Formula & Symmetry & System & Functional & Remark & Result \\
\hline
ZrOs/GaAs(100) & - & - & r²SCAN & - & interfacial energy σ 0.70 J m⁻² \\
As4 Au1 Cu3 La2 & P-4m2, #115 & - & r²SCAN & - & atomic volume 19 Å^3/atom \\
Au1 Ge1 Mn4 N2 & P-6m2, #187 & - & r²SCAN & - & Mn–N nearest-neighbor distance 2.07 angstrom; Mn–Ge nearest-neighbor distance 2.66 angstrom; Mn–Au nearest-neighbor distance 2.80 angstrom \\
Co1 S2 Ti6 & P-62m, #189 & - & r²SCAN & - & single-crystal elastic constant C11 276 GPa; single-crystal elastic constant C12 102 GPa; single-crystal elastic constant C13 101 GPa; single-crystal elastic constant C33 259 GPa; single-crystal elastic constant C44 99.5 GPa \\
Dy2O3(110) deposited on BP(110) & - & - & r2SCAN+rVV10 & - & work of interfacial separation 1.06 J m⁻²; d_min (film–substrate) 1.44 angstrom; interfacial dipole -2.41 eV \\
Ga2 S1 Se2 & Cm, #8 & with the lattice vectors of Sb2Se2S & r2SCAN+rVV10 & doubtful: a control may not isolate what it is meant to, or may not be quite as described & direction-averaged hole mass mh (harmonic mean) 1.466 m_e; arithmetic mean of the Voigt and Reuss shear moduli 4.94 GPa; Young's modulus (Voigt–Reuss–Hill average) 12.70 GPa \\
cubic perovskite cesium magnesium fluoride & - & - & r²SCAN & - & electron–LO-phonon coupling constant αe 3.05; polaron binding energy E_pol (electron) 165 meV; effective mass of the electron polaron 0.85 m_e; hole polaron coupling constant (Froehlich alpha) 8.19; average LO phonon energy 52 meV \\
NaPtBr5 & C2/c & - & r2SCAN+rVV10 & - & electric field gradient (EFG) Vzz at sodium nuclei 0.92 ×10²¹ V/m²; Na quadrupolar asymmetry parameter ηQ 0.98; size of the Na NMR quadrupolar coupling CQ 2.30 MHz; frequency of the uppermost Na NQR line 1.32 MHz \\
YGaO3 & C2/c & - & r²SCAN & - & single-crystal elastic constant C46 5.0 GPa \\
ZnSb2 & P21/c & - & r2SCAN+rVV10 & - & atomic volume 31 Å^3/atom \\
Ag2 Ca1 Mg10 & Fmmm, #69 & - & r²SCAN & - & mean Ca Bader volume 17.1 Å3; mean Mg Bader volume 14.9 Å3; mean Ag Bader volume 44.4 Å3 \\
N6 Ta3 Y1 & P2_1/m, #11 & electrons in the conduction band & HSE06+SOC & - & Seebeck coefficient at 900 K and a carrier concentration of 1e+18 cm⁻³ -596 μV/K; Seebeck coefficient at 900 K and a carrier concentration of 1e+19 cm⁻³ -400 μV/K; Seebeck coefficient at 900 K and a carrier concentration of 1e+20 cm⁻³ -208 μV/K; Seebeck coefficient at 900 K and a carrier concentration of 1e+21 cm⁻³ -48 μV/K \\
Fe1 La2 Rh1 Si4 & Amm2, #38 & - & r²SCAN & - & atomic volume 19 Å^3/atom \\
Ca1 O6 Ru2 & P-31m, #162 & - & r2SCAN+DMFT at 600 K with no U on the anions, paramagnetic, from the conductivity under 0.5 eV & as a metal, which may be false & DMFT plasma frequency from the optical conductivity below 0.5 eV 2.29 eV \\
Ti6Fe5Zn & Immm & - & r²SCAN & - & PDOS(EF) of titanium 3d orbitals per eV per atom of Ti 0.46; PDOS(EF) of iron 3d orbitals per eV per atom of Fe 0.60; PDOS(EF) of zinc 3d orbitals per eV per atom of Zn 0.024 \\
Br1 Cl1 H2 Rb4 & P2/m, #10 & - & r2SCAN+rVV10 & - & E above hull 20 meV atom⁻¹; cohesive energy Ec 2.53 eV atom⁻¹; mass per unit volume 2.97 g/cm³ \\